DFT results

tetragonal silver aluminium sulfide (#84); WC (remark: doubtful: it relaxed to a cell whose proportions differ from the given one's by over 8%); unit cell volume: 194.8 Å³; number of atoms in the cell: 8